Simulation summary

Formula  Space group  Functional  Distance to the next conduction band [eV]  Hole mass [m_e]  Hole density of states mass [m_e]  Effective density of valence states at 300 K [per cm³]  Distance to the next valence band [eV]
Ce(SeO₃)₂  P2₁/c  DFT-r2SCAN  0.00  3.7  4.4  2.3e+20  0.00